DFT results

With r2SCAN+rVV10, we obtain for the barium magnesium sulfide BaMgS2 [Pnma, No. 62] a C11 of 71.7 GPa, a C12 of 25.1 GPa, a C13 of 25.4 GPa, a C22 of 101 GPa, a C23 of 38.1 GPa and a C33 of 81.2 GPa.
Calculations on BaSr4Ni intermetallic [C2/c, No. 15] with DFT (r2SCAN) yield a C11 of 18.8 GPa, a C12 of 3.9 GPa, a C13 of 11.2 GPa, a C22 of 24.8 GPa, a C23 of 9.0 GPa and a C33 of 23.3 GPa.
Calculations on Ti3CuZn12 intermetallic [P4/mmm, No. 123] with DFT (r2SCAN) yield a C11 of 182 GPa, a C12 of 67.9 GPa, a C13 of 88.7 GPa, a C33 of 159 GPa, a C44 of 82.1 GPa and a C66 of 65.6 GPa.
With DFT (r2SCAN), we obtain for ScHf3Ru4 intermetallic [Pmmm, No. 47] a C11 of 385 GPa, a C12 of 104 GPa, a C13 of 105 GPa, a C22 of 324 GPa, a C23 of 161 GPa and a C33 of 323 GPa.
Calculations on the hafnium niobium germanide HfNbGe [I4/mmm, No. 139] with DFT (r2SCAN) yield a C11 of 201 GPa, a C12 of 165 GPa, a C13 of 90.6 GPa, a C33 of 318 GPa, a C44 of 82.1 GPa and a C66 of 142 GPa.
Calculations on C2H8Cl2CoN4S2 [Cc, No. 9] with r2SCAN+rVV10 yield a C11 of 36.4 GPa, a C12 of 14.9 GPa, a C13 of 14.4 GPa, a C22 of 15.4 GPa, a C23 of 8.7 GPa and a C33 of 31.4 GPa.
Calculations on alpha-Y2NCl3 with DFT (r2SCAN) yield a C11 of 112 GPa, a C12 of 44.4 GPa, a C13 of 38.5 GPa, a C22 of 106 GPa, a C23 of 24.7 GPa and a C33 of 152 GPa.
With DFT (r2SCAN), we obtain for ErAsTe [Pnma] a C44 of 49.5 GPa, a C55 of 42.0 GPa and a C66 of 69.8 GPa.
Calculations on CaMg2WO6 [R3] with DFT (r2SCAN) yield a C15 of 15.6 GPa.
With DFT (r2SCAN), we obtain for HfTi4Rh intermetallic [C2/m, No. 12] a C44 of 63.5 GPa, a C55 of 65.2 GPa, a C66 of 70.7 GPa, a C15 of 8.9 GPa, a C25 of -8.1 GPa and a C35 of -10.2 GPa.
With DFT (r2SCAN), we obtain for the scandium hafnium nitride ScHf3N4 [Pm-3m, No. 221] a C11 of 571 GPa, a C12 of 117 GPa and a C44 of 159 GPa.
With r2SCAN+U, we obtain for the yttrium cobalt oxide Y5Co2O12 [P1, No. 1] a C45 of 0.2 GPa, a C46 of 1.0 GPa and a C56 of 8.0 GPa.